Simulation summary

At the r2SCAN+rVV10 level, ZnPdBr6 (space group C2/m, no. 12) shows an E_form of -0.5 eV per atom.

At the r2SCAN+rVV10 level, K2Sn2Se5 (space group C2/c, no. 15) shows an E_form of -0.9 eV per atom.

At the DFT (LDA) level, Sn2Nb2O7 (space group C2/m, no. 12) shows an E_form of -2.5 eV per atom.

At the DFT (r2SCAN) level, Nb5AlSb3 (space group P63/mcm, no. 193) shows an E_form of -0.2 eV per atom.

At the PET-OMAD-S (machine-learned potential) level, ordered TaMo1.5W1.5 (space group Pmmn, no. 59) (2 + 2 superlattice) shows an E_form of -0.1 eV per atom.

According to DFT (r2SCAN), TiVGe2Si2 (space group C2, no. 5) has an E_form of -0.3 eV per atom.

According to SevenNet-l3i5 (machine-learned potential), Ta6Cr2FeCo3 (space group Immm) has an E_form of -0.2 eV per atom.

At the r2SCAN+rVV10 level, Ba2SnS4 (space group P21/c, no. 14) shows an E_form of -1.7 eV per atom.